hybrid DFT (HSE06) gives CeTaO4Br (C2/m) a calculated minimum direct band gap of 1.75 eV, a bandgap calculated with spin–orbit coupling (SOC) of 1.59 eV and a calculated direct band gap with SOC of 1.65 eV.